Q: What does r²SCAN give for AgGaGe$_{2}$O$_{6}$ [C2/c]?
A: The mean atoms-in-molecules (AIM) basin volume for Ag is 19.2 Å^3, the mean atoms-in-molecules (AIM) basin volume for Ga is 9.1 Å^3, the mean atoms-in-molecules (AIM) basin volume for Ge is 7.9 Å^3 and the mean atoms-in-molecules (AIM) basin volume for O is 15.9 Å^3.

Task: estimate the r²SCAN result for Sc2GeS4 [Pnma].
Answer: mean atoms-in-molecules (AIM) basin volume for Sc 10.2 Å^3, mean atoms-in-molecules (AIM) basin volume for Ge 19.0 Å^3 and mean atoms-in-molecules (AIM) basin volume for S 27.2 Å^3

Task: estimate the r²SCAN result for LiPa$_{9}$O$_{20}$ (lithium protactinium oxide) [P$\bar{1}$].
Answer: mean atoms-in-molecules (AIM) basin volume for Li 4.0 Å^3, mean atoms-in-molecules (AIM) basin volume for Pa 15.9 Å^3 and mean atoms-in-molecules (AIM) basin volume for O 12.7 Å^3

Task: estimate the r²SCAN result for KAc(SeO3)2 [R-3].
Answer: mean atoms-in-molecules (AIM) basin volume for K 19.4 Å^3, mean atoms-in-molecules (AIM) basin volume for Ac 23.5 Å^3, mean atoms-in-molecules (AIM) basin volume for Se 15.8 Å^3 and mean atoms-in-molecules (AIM) basin volume for O 18.1 Å^3

Task: estimate the r²SCAN result for CaMg4Cu2 [Cmmm].
Answer: mean atoms-in-molecules (AIM) basin volume for Ca 15.5 Å^3, mean atoms-in-molecules (AIM) basin volume for Mg 13.7 Å^3 and mean atoms-in-molecules (AIM) basin volume for Cu 38.6 Å^3

Q: What does r2SCAN+rVV10 give for CsRb$_{2}$YI$_{6}$ (cesium rubidium yttrium iodide) [R3]?
A: The mean atoms-in-molecules (AIM) basin volume for Cs is 40.3 Å^3, the mean atoms-in-molecules (AIM) basin volume for Rb is 30.7 Å^3, the mean atoms-in-molecules (AIM) basin volume for Y is 16.0 Å^3 and the mean atoms-in-molecules (AIM) basin volume for I is 58.3 Å^3.

Q: What does r²SCAN give for B$_{2}$GaNb$_{4}$P [P$\bar{6}$m2]?
A: The mean atoms-in-molecules (AIM) basin volume for Nb is 13.5 Å^3, the mean atoms-in-molecules (AIM) basin volume for Ga is 20.3 Å^3, the mean atoms-in-molecules (AIM) basin volume for B is 12.5 Å^3 and the mean atoms-in-molecules (AIM) basin volume for P is 18.0 Å^3.

Task: estimate the r²SCAN result for Pd$_{5}$Si$_{3}$ (palladium silicide) [C2/c].
Answer: mean atoms-in-molecules (AIM) basin volume for Pd 16.1 Å^3 and mean atoms-in-molecules (AIM) basin volume for Si 11.7 Å^3

Q: What does r²SCAN give for Ir$_{5}$Pt intermetallic [P4/mmm]?
A: The mean atoms-in-molecules (AIM) basin volume for Ir is 14.3 Å^3 and the mean atoms-in-molecules (AIM) basin volume for Pt is 15.1 Å^3.

Q: What does r²SCAN give for Hf$_{4}$W$_{2}$Al$_{3}$C$_{3}$ (hafnium tungsten aluminum carbide) [C2/c]?
A: The mean atoms-in-molecules (AIM) basin volume for Hf is 13.6 Å^3, the mean atoms-in-molecules (AIM) basin volume for W is 18.5 Å^3, the mean atoms-in-molecules (AIM) basin volume for Al is 18.0 Å^3 and the mean atoms-in-molecules (AIM) basin volume for C is 11.5 Å^3.

Q: What does r²SCAN give for Ti$_{3}$Pd$_{2}$In$_{3}$ intermetallic [Immm]?
A: The mean atoms-in-molecules (AIM) basin volume for Ti is 12.9 Å^3, the mean atoms-in-molecules (AIM) basin volume for Pd is 19.4 Å^3 and the mean atoms-in-molecules (AIM) basin volume for In is 22.0 Å^3.

Task: estimate the r²SCAN result for Bi$_{6}$GaNb$_{3}$O$_{18}$ (bismuth gallium niobium oxide) [P1].
Answer: mean atoms-in-molecules (AIM) basin volume for Bi 18.2 Å^3, mean atoms-in-molecules (AIM) basin volume for Ga 7.4 Å^3, mean atoms-in-molecules (AIM) basin volume for Nb 9.3 Å^3 and mean atoms-in-molecules (AIM) basin volume for O 13.1 Å^3

Task: estimate the r2SCAN+rVV10 result for C12H19Ga [P-1].
Answer: mean atoms-in-molecules (AIM) basin volume for Ga 13.3 Å^3, mean atoms-in-molecules (AIM) basin volume for C 10.4 Å^3 and mean atoms-in-molecules (AIM) basin volume for H 7.0 Å^3

Q: What does r²SCAN give for LaYGa$_{2}$ intermetallic [Fm$\bar{3}$m]?
A: The mean atoms-in-molecules (AIM) basin volume for La is 23.9 Å^3, the mean atoms-in-molecules (AIM) basin volume for Y is 18.0 Å^3 and the mean atoms-in-molecules (AIM) basin volume for Ga is 28.6 Å^3.

Task: estimate the r2SCAN+rVV10 result for C$_{10}$H$_{6}$Cl$_{4}$GaNSe$_{2}$ [P$\bar{1}$].
Answer: mean atoms-in-molecules (AIM) basin volume for N 14.7 Å^3, mean atoms-in-molecules (AIM) basin volume for H 6.3 Å^3, mean atoms-in-molecules (AIM) basin volume for Ga 10.7 Å^3, mean atoms-in-molecules (AIM) basin volume for C 10.3 Å^3, mean atoms-in-molecules (AIM) basin volume for Se 26.3 Å^3 and mean atoms-in-molecules (AIM) basin volume for Cl 33.1 Å^3

Task: estimate the r²SCAN result for BaNiIrGe2 [I-4m2].
Answer: mean atoms-in-molecules (AIM) basin volume for Ba 26.5 Å^3, mean atoms-in-molecules (AIM) basin volume for Ni 13.8 Å^3, mean atoms-in-molecules (AIM) basin volume for Ir 22.6 Å^3 and mean atoms-in-molecules (AIM) basin volume for Ge 21.0 Å^3